DFT results

GdPd2Cd [P63/mmc] / r2SCAN / volume of the unit cell (Z = 2): 162.4 Å³ / volume per atom: 20.30 Å³
vanadium platinum silicide VPt2Si3 [P-4m2] / PET-OMat-S (machine-learned potential) / volume of the unit cell (Z = 1): 98.47 Å³
CaGa2N3PSi [Cm] / SevenNet-0 (machine-learned potential) / volume of the unit cell: 230.2 Å³ / number of formula units Z: 2
BaIrGa2 intermetallic [Cmcm] / r2SCAN / volume of the unit cell: 373.0 Å³ / number of formula units Z: 4
Cu2STe [R3m] / SevenNet-l3i5 (machine-learned potential) / volume of the unit cell (hexagonal axes): 761.4 Å³ / number of atoms in the cell: 36
AgBiBr2Se [Cmcm] / r2SCAN+D4 / volume of the unit cell (Z = 4): 546.2 Å³ / volume per atom: 27.31 Å³
Ba2BiNbO6 [R-3] / r2SCAN+rVV10 / volume of the unit cell (hexagonal axes, 30 atoms): 468.6 Å³
scandium indium selenide Sc3InSe6 [R3] / r2SCAN0 / volume of the unit cell (hexagonal axes, 30 atoms): 733.2 Å³
3R-AgInO2 / PBEsol / volume of the unit cell (hexagonal axes): 175.9 Å³ / number of atoms in the cell: 12 / volume per atom: 14.66 Å³
Al2In3P3Sb2 [R3m] / optPBE-vdW / volume of the unit cell (hexagonal axes, 30 atoms): 844.1 Å³ / volume per atom: 28.14 Å³
Ba3Mn4Hg2As4 [I4/mmm] / r2SCAN / volume of the unit cell: 654.9 Å³ / number of formula units Z: 2
TiCuAl4 intermetallic [P4/mmm] / MACE-MPA-0 (machine-learned potential) / volume of the unit cell (Z = 1): 107.7 Å³ / volume per atom: 17.95 Å³
niobium palladium carbide Nb2PdC [R-3m] / optB88-vdW / volume of the unit cell (hexagonal axes): 173.8 Å³ / number of atoms in the cell: 12
PtPb intermetallic [P6_3/mmc] / r2SCAN+D3 / volume of the unit cell (4 atoms): 87.72 Å³
Br2S2Ti [C2/m] / r2SCAN+D3(BJ) / volume of the unit cell (20 atoms): 480.0 Å³
cubic BrTl [Pm-3m] / PET-MAD-S 1.6 (machine-learned potential) / volume of the unit cell: 64.42 Å³ / number of formula units Z: 1 / volume per atom: 32.21 Å³